Calculated properties

Q: What does r2SCAN+rVV10 give for amorphous Ti57Hf26Ta17 oxide (remark: a learned potential made the glass)?
A: The specific mass is 6.29 g cm⁻³.

Q: What does DFT-r2SCAN give for Y3Zr2Pt3 (P63/mcm)?
A: The volumetric mass density is 9.63 g cm⁻³, the ΔE vs. competing phases is 52 meV atom⁻¹, the cohesive energy per atom is 6.11 eV per atom and the density of states at the Fermi energy is 1.04 per eV per atom.

Q: What does DFT-r2SCAN give for Pt2GaB2 (Pmmn)?
A: The volumetric mass density is 12.86 g cm⁻³, the ΔE vs. competing phases is 278 meV atom⁻¹, the cohesive energy per atom is 5.41 eV per atom and the density of states at the Fermi energy is 0.29 per eV per atom.

Q: What does r2SCAN+rVV10 give for amorphous Si64Ge36 oxide (remark: a learned potential made the glass)?
A: The gravimetric density is 2.772 g cm⁻³, the Young modulus is 62.595 GPa, the mean number of nearest neighbours around a cation is 4.005, the average distance between bonded atoms is 1.667 Å and the formation energy E_f is -2.515 eV per atom.

Task: estimate the DFT-r2SCAN result for amorphous Zr51Cu49 alloy (remark: a learned potential made the glass).
Answer: gravimetric density 7.359 g cm⁻³, mean coordination number ⟨r⟩ 12.09, average distance between bonded atoms 2.912 Å and formation energy E_f -0.045 eV per atom

Q: What does DFT-r2SCAN give for antiperovskite Ti3InN ((001) in-plane biaxial strain of +2%)?
A: The volumetric mass density is 6.102 g cm⁻³, the mean distance to the closest neighbouring atom is 2.256 Å, the smallest first-neighbour distance of titanium is 2.032 Å, the distance from Ti to its farthest first-shell neighbor is 2.136 Å and the strain along the (001) plane normal is -2.977 %.
Experimentally, unstrained Ti3InN (cubic, Pm-3m) has a density of 6.15 g/cm³ (X-ray density).

Task: estimate the r2SCAN+rVV10 result for a-Si0.65Sr0.35O0.895N0.503 (remark: a learned potential made the glass).
Answer: gravimetric density 3.469 g cm⁻³, Young modulus 90.786 GPa, mean number of nearest neighbours around a cation 5.000, average distance between bonded atoms 2.142 Å and formation energy E_f -2.419 eV per atom

Task: estimate the r2SCAN+rVV10 result for a-Ge17Si14Sb5Te64 (remark: a learned potential made the glass).
Answer: gravimetric density 5.005 g cm⁻³, Young modulus 18.802 GPa, mean coordination number ⟨r⟩ 2.687, average distance between bonded atoms 2.644 Å and formation energy E_f 0.030 eV per atom

Task: estimate the a learned potential result for a-Ge28Te72.
Answer: specific mass 5.320 g cm⁻³, atom density 28.551 atoms/nm³ and average coordination 2.709

Q: What does r2SCAN+rVV10 give for a-As30Ge24Te26S20 (remark: a learned potential made the glass)?
A: The specific mass is 4.56 g cm⁻³.

Q: What does DFT-r2SCAN give for CuBO3 (R-3c)?
A: The volumetric mass density is 4.79 g cm⁻³, the ΔE vs. competing phases is 95 meV atom⁻¹ and the cohesive energy per atom is 5.25 eV per atom.

Task: estimate the rVV10 result for C10H6Br6N2O2 (P-1).
Answer: volumetric mass density 2.822 g cm⁻³, mean distance to the closest neighbouring atom 1.367 Å, unit cell dimension a 5.942 Å, length of lattice vector b 5.998 Å, c-axis length 11.18 Å and d_avg (Br site to first-shell neighbours) 1.979 Å